{"formula": "hexagonal In3PtMg3", "sg": "P6_3/mmc", "xc": "r2SCAN", "hyperbolic bandwidth [eV]": 0.00, "avg. Im ε_inter for λ from 800 to 2500 nm": 56}
{"formula": "tetragonal Zn5Ni4", "sg": "I4/mmm", "xc": "r2SCAN", "hyperbolic bandwidth [eV]": 0.00, "avg. Im ε_inter for λ from 800 to 2500 nm": 35}
{"formula": "rhombohedral Rh4ZrSc3", "sg": "R-3m", "xc": "r2SCAN", "hyperbolic bandwidth [eV]": 0.00, "avg. Im ε_inter for λ from 800 to 2500 nm": 27}
{"formula": "orthorhombic AlAgTi", "sg": "Imma", "xc": "r2SCAN", "hyperbolic bandwidth [eV]": 0.00, "avg. Im ε_inter for λ from 800 to 2500 nm": 36}
{"formula": "monoclinic Sn4AuSeS2", "sg": "P2/m", "xc": "r2SCAN", "hyperbolic bandwidth [eV]": 0.00, "avg. Im ε_inter for λ from 800 to 2500 nm": 35}
{"formula": "tetragonal In7CuLa2", "sg": "P4mm", "xc": "r2SCAN", "hyperbolic bandwidth [eV]": 0.00, "avg. Im ε_inter for λ from 800 to 2500 nm": 50}
{"formula": "orthorhombic Ni2Mg5Sr", "sg": "Immm", "xc": "r2SCAN", "hyperbolic bandwidth [eV]": 0.00, "avg. Im ε_inter for λ from 800 to 2500 nm": 35}
{"formula": "Ca3Ni7Al2", "sg": "R-3m", "xc": "r2SCAN", "hyperbolic bandwidth [eV]": 0.00, "avg. Im ε_inter for λ from 800 to 2500 nm": 50}
{"formula": "orthorhombic In5Pd3Ca", "sg": "Cmcm", "xc": "r2SCAN", "hyperbolic bandwidth [eV]": 0.00, "avg. Im ε_inter for λ from 800 to 2500 nm": 52}
{"formula": "rhombohedral ZnAuPdLa", "sg": "R3m", "xc": "r2SCAN", "hyperbolic bandwidth [eV]": 0.00, "avg. Im ε_inter for λ from 800 to 2500 nm": 33}
{"formula": "orthorhombic GaIrMg", "sg": "I2_12_12_1", "xc": "r2SCAN", "hyperbolic bandwidth [eV]": 0.00, "avg. Im ε_inter for λ from 800 to 2500 nm": 48}
{"formula": "monoclinic GaPt2Y2", "sg": "C2/c", "xc": "r2SCAN", "hyperbolic bandwidth [eV]": 0.00, "avg. Im ε_inter for λ from 800 to 2500 nm": 39}
{"formula": "tetragonal Pt4Ba2GeAs3", "sg": "P-4m2", "xc": "r2SCAN", "hyperbolic bandwidth [eV]": 0.00, "avg. Im ε_inter for λ from 800 to 2500 nm": 26}
{"formula": "monoclinic Pd8LaP2", "sg": "C2/m", "xc": "r2SCAN", "hyperbolic bandwidth [eV]": 0.00, "avg. Im ε_inter for λ from 800 to 2500 nm": 41}
{"formula": "Zn5Al2", "sg": "P4/mbm", "xc": "r2SCAN", "hyperbolic bandwidth [eV]": 0.00, "avg. Im ε_inter for λ from 800 to 2500 nm": 75}
{"formula": "Mg3Ga8", "sg": "C2/m", "xc": "r2SCAN", "hyperbolic bandwidth [eV]": 0.00, "avg. Im ε_inter for λ from 800 to 2500 nm": 80}
{"formula": "trigonal Zn2Au2AgSc", "sg": "P-3m1", "xc": "r2SCAN", "hyperbolic bandwidth [eV]": 0.00, "avg. Im ε_inter for λ from 800 to 2500 nm": 42}
{"formula": "SrPd2Bi2", "sg": "P21/m", "xc": "r2SCAN+rVV10", "hyperbolic bandwidth [eV]": 0.00, "avg. Im ε_inter for λ from 800 to 2500 nm": 34}
{"formula": "trigonal Zn4Ag2Pd2Ba3", "sg": "P-3m1", "xc": "r2SCAN", "hyperbolic bandwidth [eV]": 0.00, "avg. Im ε_inter for λ from 800 to 2500 nm": 26}
{"formula": "Ba2Cu5Zn5", "sg": "Pmmm", "xc": "r2SCAN", "hyperbolic bandwidth [eV]": 0.00, "avg. Im ε_inter for λ from 800 to 2500 nm": 37}
{"formula": "orthorhombic Pt3Pd4Mg3P2", "sg": "Cmmm", "xc": "r2SCAN", "hyperbolic bandwidth [eV]": 0.00, "avg. Im ε_inter for λ from 800 to 2500 nm": 35}
{"formula": "orthorhombic TaAuTe5", "sg": "Cmcm", "xc": "r2SCAN+rVV10", "hyperbolic bandwidth [eV]": 0.32, "avg. Im ε_inter for λ from 800 to 2500 nm": 19}
{"formula": "LuPdAl", "sg": "P-62m", "xc": "r2SCAN", "hyperbolic bandwidth [eV]": 0.00, "avg. Im ε_inter for λ from 800 to 2500 nm": 33}
{"formula": "Cu2F3", "sg": "Imm2", "xc": "r2SCAN+U", "hyperbolic bandwidth [eV]": 1.13, "avg. Im ε_inter for λ from 800 to 2500 nm": 0.02}
{"formula": "tetragonal MgLa4", "sg": "I4/m", "xc": "r2SCAN", "hyperbolic bandwidth [eV]": 0.00, "avg. Im ε_inter for λ from 800 to 2500 nm": 62}
{"formula": "Ba2ZnIn4Ga3", "sg": "P-4m2", "xc": "r2SCAN", "hyperbolic bandwidth [eV]": 0.00, "avg. Im ε_inter for λ from 800 to 2500 nm": 27}
{"formula": "Y2PdCu3Ge4", "sg": "P-4m2", "xc": "r2SCAN", "hyperbolic bandwidth [eV]": 0.00, "avg. Im ε_inter for λ from 800 to 2500 nm": 34}
{"formula": "hexagonal AuSb", "sg": "P6_3/mmc", "xc": "r2SCAN", "hyperbolic bandwidth [eV]": 0.00, "avg. Im ε_inter for λ from 800 to 2500 nm": 26}
{"formula": "rhombohedral Sn3Au2Pt", "sg": "R-3c", "xc": "r2SCAN", "hyperbolic bandwidth [eV]": 0.00, "avg. Im ε_inter for λ from 800 to 2500 nm": 43}
{"formula": "Sc4NS", "sg": "C2/m", "xc": "r2SCAN", "hyperbolic bandwidth [eV]": 0.00, "avg. Im ε_inter for λ from 800 to 2500 nm": 30}
{"formula": "hexagonal ZnPdSc", "sg": "P-62m", "xc": "r2SCAN", "hyperbolic bandwidth [eV]": 0.00, "avg. Im ε_inter for λ from 800 to 2500 nm": 45}
{"formula": "orthorhombic AgPdYLa", "sg": "Amm2", "xc": "r2SCAN", "hyperbolic bandwidth [eV]": 0.00, "avg. Im ε_inter for λ from 800 to 2500 nm": 34}